- Ti2GaGe3 [Amm2]: r2SCAN with the coupling to phonons Sommerfeld constant γ from r2SCAN 5.44 mJ/(mol K²)
- MgIn2Se2S2 [R-3m], holes: r2SCAN + spin-orbit coupling Seebeck coefficient at 900 K and a carrier concentration of 1e+18 cm⁻³ 809 μV K⁻¹, Seebeck coefficient at 900 K and a carrier concentration of 1e+19 cm⁻³ 611 μV K⁻¹, Seebeck coefficient at 900 K and a carrier concentration of 1e+20 cm⁻³ 412 μV K⁻¹, Seebeck coefficient at 900 K and a carrier concentration of 1e+21 cm⁻³ 213 μV K⁻¹
- IrSbTe [P213, no. 198], H_i defect: a hydrogen-like model (on r2SCAN+rVV10's band mass) (remark: a hydrogen-like estimate) position of the defect's donor level below E_CBM 0.02 eV, deepest defect transition level, from the nearer of the VBM and CBM 0.02 eV
- AgCuAl2S4 [I-42m, no. 121], T/K = 300: DFT (r2SCAN) force from third-order IFCs as % of that from second-order IFCs at classical thermal displacements 21, % of heat-carrying phonon scattering from 4ph processes 18, wave-like tunneling share of κL in percent 4